IrNiCu (Fmm2) by GGA-PBE → cell volume 155.9 Å³, number of formula units Z 4, volume per atom 12.99 Å³
TiMo3N4 (P2/m, #10) by r²SCAN → unit cell volume (8 atoms) 79.26 Å³
Ag2In (Pnma, #62) by PET-MAD-S 1.6 (machine-learned potential) → volume of the conventional unit cell (Z = 4) 227.8 Å³
AgOsBr6 (R-3) by r²SCAN+rVV10 → cell volume V (hexagonal axes) 640.3 Å³, number of formula units Z 3, volume per atom 26.68 Å³
PrSiB3 (P4/mbm) by GGA-PBE → volume of the conventional unit cell (Z = 4) 262.6 Å³
PbZn7O8 (P3m1, #156) by GGA-PBEsol → volume of the unit cell 203.3 Å³, number of atoms in the cell 16
CsLaHg2Cd2 (P6_3/mmc, #194) by r²SCAN → conventional cell volume 407.8 Å³, number of atoms in the cell 12
Li2InAlSe2S2 (C2) by r²SCAN+rVV10 → unit cell volume 357.5 Å³, number of atoms in the cell 16
Mg3Ni9C2P (P-3m1, #164) by r²SCAN → volume of the unit cell (15 atoms) 177.2 Å³
Sn2WMoS8 (P3m1, #156) by r²SCAN+D3(BJ) → cell volume 241.4 Å³, number of formula units Z 1, volume per atom 20.11 Å³
MnGa15As15Se (Cm, #8) by r²SCAN → unit cell volume (Z = 2) 1491 Å³
Rb2AgO(NO3) (Pmm2, #25) by r²SCAN → cell volume (Z = 1) 153.4 Å³
HfSn2O6 (P-3m1) by MACE-MPA-0 (machine-learned potential) → cell volume 98.85 Å³, number of atoms in the cell 9, volume per atom 10.98 Å³
Ba2RuH4 (I4/mmm, #139) by r²SCAN → unit-cell volume 246.5 Å³, number of formula units Z 2
scandium aluminate (C2/c, #15) by r²SCAN → unit cell volume (Z = 4) 188.3 Å³, volume per atom 9.417 Å³
Sn3Ge8Si (P3m1) by HISS → unit-cell volume (12 atoms) 299.9 Å³
Al2CS (I-42d, #122) by rMS-RPBEl → cell volume V (16 atoms) 248.2 Å³, volume per atom 15.51 Å³
Sr2Cu2ScAlN2 (Imma, #74) by SevenNet-0 (machine-learned potential) (remark: doubtful: it relaxed to a cell whose proportions differ from the given one's by over 8%) → cell volume V 613.2 Å³, number of atoms in the cell 32, volume per atom 19.16 Å³
B2 CuZn by BLYP → unit cell volume (2 atoms) 27.78 Å³
Y3Pd2Al (P4/mmm) by GGA-PBEsol → unit-cell volume 128.9 Å³, number of atoms in the cell 6, volume per atom 21.48 Å³
V3Te4 (C2/m, #12) by GGA-PBEsol → unit cell volume 294.2 Å³, number of formula units Z 2, volume per atom 21.02 Å³
In2GaAl2Sb5 (R3m, #160) by DFT-LDA → cell volume (hexagonal axes) 910.7 Å³, number of formula units Z 3
TiWO5 (Cc) by GGA-PBE → cell volume V 330.2 Å³, number of atoms in the cell 28, volume per atom 11.79 Å³
La3Ag2Al (P4/mmm) by r²SCAN → volume of the conventional unit cell 166.4 Å³, number of formula units Z 1, volume per atom 27.74 Å³
BeZnSn2As4 (I-4) by r²SCAN → cell volume V (16 atoms) 380.0 Å³
LiLa2O3H (Immm, #71) by WC → unit cell volume (Z = 2) 170.9 Å³
GdPt (Pnma) by vdW-DF3-opt2 → unit cell volume (8 atoms) 178.9 Å³, volume per atom 22.36 Å³
nickel phosphate (Cmce, #64) by r²SCAN+U → conventional cell volume (52 atoms) 502.8 Å³
Zr2Ti2GeSi (P4mm, #99) by PET-OMat-S (machine-learned potential) → unit-cell volume 107.8 Å³, number of atoms in the cell 6
Mg4Pt2InSi (P-6m2, #187) by r²SCAN → cell volume V (Z = 1) 146.4 Å³, volume per atom 18.30 Å³
Li2SnN2 (P-3m1, #164) by GGA-PBE → unit cell volume (5 atoms) 51.51 Å³, volume per atom 10.30 Å³
Ta3VS10 (Amm2, #38) by r²SCAN → cell volume V 777.5 Å³, number of formula units Z 2, volume per atom 27.77 Å³